Calculated properties

[DFT (r2SCAN)] Mn₂ZnAl₃ (Pmma, orthorhombic): conventional cell volume (12 atoms) = 170.9 Å³
[DFT (PBEsol)] hafnium nitride (P6₃mc, hexagonal): conventional cell volume = 58.14 Å³, number of formula units Z = 2
[DFT (r2SCAN)] rutile-type zirconia: conventional cell volume (6 atoms) = 77.28 Å³
[hybrid DFT (HSE06)] Rb₃CoH₆ (Fm3̄m, cubic): conventional cell volume (Z = 4) = 622.7 Å³